First-principles data

Calculations on Ca2Ge3O8 [C2/m] with DFT-r2SCAN yield a volume of the unit cell of 303.2 Å³ and a number of atoms in the cell of 26.
With PET-MAD-S 1.6 (machine-learned potential), we obtain for NbP [I41md] a volume of the unit cell of 127.8 Å³, a number of atoms in the cell of 8 and a volume per atom of 15.98 Å³.
With DFT-r2SCAN, we obtain for O6Rb2TeTi [R3] a volume of the unit cell (hexagonal axes, 30 atoms) of 477.3 Å³.
Calculations on C15 Fe2Y [Fd-3m] with DFT-PBEsol yield a volume of the unit cell (24 atoms) of 361.4 Å³.
With PET-OMAD-S+D3(BJ) (machine-learned potential), we obtain for C4H6Se2 [P2_1/c] (remark: doubtful: it relaxed to a cell whose proportions differ from the given one's by over 8%) a volume of the unit cell (Z = 4) of 543.4 Å³.
With DFT-r2SCAN, we obtain for Al2Cd3Ge3O12 garnet a volume of the unit cell of 1768 Å³ and a number of atoms in the cell of 160.
With GFN1-xTB (tight binding), we obtain for AlB7N8 [Imm2] (remark: doubtful: it relaxed to a cell whose proportions differ from the given one's by over 8%) a volume of the unit cell of 345.5 Å³ and a number of atoms in the cell of 32.
With DFT-PBEsol, we obtain for InGaAl2Sb4 [P3m1] a volume of the unit cell of 243.5 Å³ and a number of atoms in the cell of 8.
With DFT (LDA), we obtain for AgCuS [P6_3/mmc] a volume of the unit cell (6 atoms) of 90.84 Å³.
Calculations on Mo3Mn5 [P4/mmm] with DFT-r2SCAN (remark: doubtful) yield a volume of the unit cell (Z = 1) of 116.3 Å³.
With DFT-PBE, we obtain for monoclinic Ga2S3 [Cc] a volume of the unit cell of 460.3 Å³ and a number of atoms in the cell of 20.
Calculations on CeRu5Ti4 [P4/m] with DFT-r2SCAN yield a volume of the unit cell of 155.1 Å³ and a number of formula units Z of 1.
Calculations on Bi4PoSeTe4 [Pm] with rev-vdW-DF2 yield a volume of the unit cell (Z = 1) of 342.5 Å³.
Calculations on BaCu4P2 [Cmmm] with MS-PBEl yield a volume of the unit cell of 242.6 Å³ and a number of formula units Z of 2.
With rVV10, we obtain for Hf3PtSe8 [P-3m1] a volume of the unit cell (Z = 1) of 299.6 Å³.
With DFT-HSE06, we obtain for CaF2 [Fm-3m] a volume of the unit cell (12 atoms) of 164.4 Å³.
With DFT-PBEsol, we obtain for HfO8TiZr2 [Pm] a volume of the unit cell of 236.9 Å³, a number of formula units Z of 1 and a volume per atom of 19.74 Å³.
Calculations on Na4Sm3BiSe8 [R-3m] with r²SCAN+rVV10 yield a volume of the unit cell (hexagonal axes) of 1258 Å³ and a number of atoms in the cell of 48.
Calculations on AuGaHg2S4 [I-42m] with DFT-HSE06 yield a volume of the unit cell (16 atoms) of 376.8 Å³.
Calculations on GeO3Zn ilmenite with PET-MAD-S 1.6 (machine-learned potential) yield a volume of the unit cell (hexagonal axes) of 295.8 Å³, a number of formula units Z of 6 and a volume per atom of 9.859 Å³.
Calculations on cubic Dy2O3 with r²SCAN+rVV10 yield a volume of the unit cell (Z = 16) of 1180 Å³.
With DFT-PBEsol, we obtain for Ca3FeO8PtSr [Amm2] a volume of the unit cell (Z = 2) of 349.2 Å³.
Calculations on Ca3LiO6Os [R-3c] with r²SCAN0 yield a volume of the unit cell (hexagonal axes, 66 atoms) of 786.7 Å³.
Calculations on ferroelectric LiNbO3 [R3c] with DFT-PBEsol yield a volume of the unit cell (hexagonal axes) of 315.2 Å³ and a number of formula units Z of 6.